First-principles data

With r2SCAN, we obtain for disodium pentasulfide (space group No. 32) a distance between nearest sulfur atoms of 2.06 Å and a first-neighbor distance r(Na–S) of 2.87 Å. With r2SCAN, we obtain for K2LiCrH6 (space group No. 164) a first-neighbor distance r(Cr–H) of 1.74 Å, a first-neighbor distance r(Li–H) of 1.97 Å and a first-neighbor distance r(K–H) of 2.87 Å. With r2SCAN, we obtain for Na2DyHoS4 (space group P2/m) a first-neighbor distance r(Ho–S) of 2.73 Å, a first-neighbor distance r(Dy–S) of 2.74 Å and a first-neighbor distance r(Na–S) of 2.91 Å. With r2SCAN, we obtain for Pd8Zn2In (space group No. 12) a first-neighbor distance r(Pd–Zn) of 2.59 Å and a first-neighbor distance r(Pd–In) of 2.69 Å.